Calculated properties

Task: estimate the r²SCAN result for SrZnIn2Pb [I4mm].
Answer: unit cell volume (10 atoms) 276.0 Å³

Task: estimate the HSE result for ScTa3Nb4 [P4/mmm, No. 123].
Answer: unit cell volume 148.0 Å³, number of formula units Z 1 and volume per atom 18.51 Å³

Q: What does EAM (force field) give for WPd2Ag [P4/mmm, No. 123]?
A: The unit cell volume (Z = 1) is 65.60 Å³ and the volume per atom is 16.40 Å³.

Q: What does r²SCAN give for Na2BaPb [Pmmn, No. 59]?
A: The unit cell volume is 295.0 Å³ and the number of atoms in the cell is 8.

Q: What does r2SCAN0 give for L21 Rh2MnGe?
A: The unit cell volume is 217.9 Å³ and the number of atoms in the cell is 16.

Task: estimate the PET-OMAD-S (machine-learned potential) result for PbZrO3 [P4mm].
Answer: unit cell volume 71.94 Å³ and number of formula units Z 1

Q: What does r²SCAN give for ScRhGe [P-62m]?
A: The unit cell volume (Z = 3) is 147.6 Å³.

Task: estimate the r²SCAN result for SrMg3Ga [Cmcm, No. 63].
Answer: unit cell volume 535.0 Å³ and number of atoms in the cell 20